First-principles data

compound, space group, functional, result
MgSiTeO₆, P-31c, r2SCAN, "rms displacement at 298 K (O, c) 0.070 Å; rms displacement at 298 K (O, perpendicular to c) 0.065 Å"
ordered Ga₀.₅Al₀.₅P, P-4m2, time-dependent r2SCAN, main peak of electron energy loss by TDDFT 16.6 eV